Simulation summary

1. ZnIn2Sn (P4/mmm): r²SCAN density of states at the Fermi level 0.41 per eV per atom